Within MS-PBEl, AgPdSrBa (space group F-43m) is found to have a volume of 30.3 Å³/atom.
Within r²SCAN+rVV10, SrRuO<sub>3</sub>(100) covered by LaScO<sub>3</sub>(100) (remark: this method missed its lab check) is found to have a static permittivity of the film along the normal of 27.8.
InZnSr (space group C2/m) was studied in r2SCAN, where its resistivity times mean free path along worst axis equals 29.5 ×10⁻¹⁶ Ω m².
Within r2SCAN, BaVN2 (space group Cmce) (at 600 K) is found to have a lattice thermal conductivity within one 100 nm grain (a) of 2.1 W/(m K), a lattice thermal conductivity within one 100 nm grain (b) of 0.83 W/(m K) and a lattice thermal conductivity within one 100 nm grain (c) of 2.2 W/(m K).
MgC<sub>2</sub>S<sub>2</sub>O<sub>6</sub>F<sub>6</sub> (space group R-3) was studied in r²SCAN+rVV10, where its mean on site force constant (Mg) equals 168 N/m, its mean on site force constant (C) equals 773 N/m, its mean on site force constant (S) equals 1281 N/m, its mean on site force constant (O) equals 406 N/m and its mean on site force constant (F) equals 282 N/m.
Within r2SCAN, LaGeSbO<sub>6</sub> (space group P312) (remark: signs depend on the cell's orientation) is found to have a second-harmonic coefficient (d22) of -1.01 pm/V.
ZnVO<sub>5</sub>P (space group C2/c) was studied in r²SCAN+U (remark: without LO-TO splitting), where its highest zone-center phonon frequency equals 1090 cm-1.
Within r2SCAN, Zr3S (space group Cmcm) is found to have an elastic constant (C11) of 205 GPa, an elastic constant (C12) of 64.7 GPa, an elastic constant (C13) of 109 GPa, an elastic constant (C22) of 195 GPa, an elastic constant (C23) of 91.7 GPa and an elastic constant (C33) of 181 GPa.
Ni2RhSb (space group P4/mmm) was studied in r2SCAN, where its states at Fermi level with spin-orbit coupling equals 0.52 per eV per atom.
Within r²SCAN+rVV10, BiMgBa<sub>2</sub>As (space group Cmc2<sub>1</sub>) is found to have a hole mass (along a) of 0.19 m_e, a hole mass (along c) of 1.2 m_e and a hole mass (along b) of 1.6 m_e.
GaTlFr<sub>2</sub>Cl<sub>6</sub> (space group Fm-3m) was studied in HSE06, where its lowest optical phonon at the zone centre (negative if imaginary) equals 24.15 cm⁻¹.
Within HSE06, Pb<sub>4</sub>GeS<sub>2</sub>Se<sub>3</sub> (space group R-3m) (-1.5% (11-20) biaxial strain) is found to have a calculated smallest direct gap of 0.583 eV, an energy relative to the unstrained cell of 4.228 meV/atom and a mean in-plane stress, positive in tension of -1.729 GPa.
V3Mo3Si2 (space group Pmm2) was studied in r2SCAN, where its mean Bader basin volume (V) equals 10.6 Å³, its mean Bader basin volume (Mo) equals 15.4 Å³ and its mean Bader basin volume (Si) equals 15.7 Å³.
GaSb(100) covered by Rh<sub>2</sub>P(100) was studied in r²SCAN+rVV10 (remark: this method failed a lab check: work of separation), where its work of separation equals 3.21 J/m².
Within r2SCAN, Pt<sub>2</sub>YCa (space group P4/mmm) is found to have a resistivity rise at 300 K of 0.34 % per K, a resistivity at 77 K of 1.5 μΩ cm, a resistivity of 8nm wire along best of three axes at 300 K of 13 μΩ cm, a current weighted mean free path at 300 K of 18 nm, a Drude lifetime at 300 K of 19 fs and an electronic thermal conductivity by Wiedemann Franz at 300 K of 110 W/(m K).
Within r2SCAN, YLi<sub>2</sub>AsO (space group P4/mmm) is found to have an electron mass (in the ab plane) of 0.053 m_e and an electron mass (along c) of 10 m_e.
Within r2SCAN, YBiO2S (space group P21/m) is found to have a field gradient Vzz (S) of -2.10 ×10²¹ V/m², a field gradient's asymmetry (S) of 0.30, a quadrupole coupling size (S) of 3.52 MHz and a highest NQR line (S) of 1.79 MHz.
Within HSE06, Cu<sub>i</sub> in CuLaS<sub>2</sub> (space group P2<sub>1</sub>/c) is found to have a transition level above valence band (+1/0) of 2.17 eV and a transition level below conduction band (+1/0) of 0.02 eV.
Within r2SCAN, a random solid solution of La<sub>0.625</sub>Y<sub>0.375</sub>VO<sub>4</sub> (space group I4<sub>1</sub>/amd) is found to have a mixing energy of 10.1 meV/atom, an interaction parameter of 0.258 eV per shared site, a density of 4.49 g/cm³ and a volume above Vegard's law of 0.1 %.
ZnRh<sub>2</sub>Ge (space group Fm-3m) was studied in r2SCAN, where its reflectance (450 nm) equals 48 %, its reflectance (550 nm) equals 50 %, its reflectance (633 nm) equals 46 % and its reflectance (650 nm) equals 46 %.
Within r2SCAN, GaTi<sub>6</sub>As<sub>2</sub> (space group P-62m) is found to have a wavelength (dip in reflectance) of 530 nm and a reflectance (dip in reflectance) of 40 %.
Within r²SCAN+rVV10, TaIr<sub>3</sub>(100) covered by Sc<sub>3</sub>InN(100) is found to have a work of separation of 4.74 J/m², a shortest distance across of 2.22 Å and a contact potential of -1.69 eV.
Within PBEsol, AlMnSi (space group P4/nmm) is found to have a formation energy of -0.36 eV/atom.
Within r²SCAN+rVV10, Ba<sub>2</sub>CaWO<sub>6</sub>(001) covered by Cr(100) is found to have a shortest distance across of 1.92 Å and an interface dipole of 0.03 eV.